First-principles data

Calculations on triclinic C2H14Mn2N2O10P2 (P1, triclinic) with r²SCAN+U+rVV10 yield a Curie point T_c of 13 K, a magnetic transition temperature (MFA) of 36 K, a Weiss constant θ of -46 K and a spin wave (SW) bandwidth W_SW of 4.7 meV.
Calculations on monoclinic CeMnCl6 (C2/m, monoclinic) with r²SCAN+U+rVV10 yield a Curie point T_c of 8.7 K, a magnetic transition temperature (MFA) of 14 K, a Weiss constant θ of 14 K, a spin wave (SW) bandwidth W_SW of 2.4 meV, a spin-wave stiffness coefficient of 6.0 meV Å² and an exchange constant A of 0.06 pJ/m.
Calculations on triclinic Na2AgPdBr6 (P1, triclinic) with r²SCAN yield a Curie point T_c of 155 K, a magnetic transition temperature (MFA) of 192 K, a Weiss constant θ of 192 K and a spin wave (SW) bandwidth W_SW of 145 meV.
When VOF (rutile, P42/mnm) is measured, the Curie-Weiss temperature is -10 K. Calculations on VOF (Pmn21) with r²SCAN+U yield a Curie point T_c of 185 K, a magnetic transition temperature (MFA) of 270 K, a Weiss constant θ of 269 K, a spin wave (SW) bandwidth W_SW of 123 meV, a spin-wave stiffness coefficient of 111 meV Å² and an exchange constant A of 2.7 pJ/m.
Calculations on cubic CrAsS (P213, cubic) with r²SCAN yield a Curie point T_c of 458 K, a magnetic transition temperature (MFA) of 580 K, a Weiss constant θ of 580 K, a spin wave (SW) bandwidth W_SW of 135 meV, a spin-wave stiffness coefficient of 302 meV Å² and an exchange constant A of 6.9 pJ/m.
With r²SCAN, we obtain for hexagonal Nb2Co3Ge (P63/mmc, hexagonal) a Curie point T_c of 1050 K, a magnetic transition temperature (MFA) of 1650 K, a Weiss constant θ of 1650 K and a spin wave (SW) bandwidth W_SW of 616 meV.
With r²SCAN, we obtain for trigonal GdSiBO5 (P31, trigonal) a Curie point T_c of 0.56 K, a magnetic transition temperature (MFA) of 0.85 K, a Weiss constant θ of 0.85 K, a spin wave (SW) bandwidth W_SW of 0.12 meV, a spin-wave stiffness coefficient of 0.18 meV Å² and an exchange constant A of 0.01 pJ/m.
Calculations on trigonal MgRhTeO6 (P-31c, trigonal) with r²SCAN yield a Curie point T_c of 160 K, a magnetic transition temperature (MFA) of 224 K, a Weiss constant θ of 224 K and a spin wave (SW) bandwidth W_SW of 167 meV.
With r²SCAN+U, we obtain for tetragonal Cr4WF12 (I4/mmm, tetragonal) a Curie point T_c of 44 K, a magnetic transition temperature (MFA) of 80 K, a Weiss constant θ of 40 K, a spin wave (SW) bandwidth W_SW of 45 meV, a spin-wave stiffness coefficient of 16 meV Å² and an exchange constant A of 0.46 pJ/m.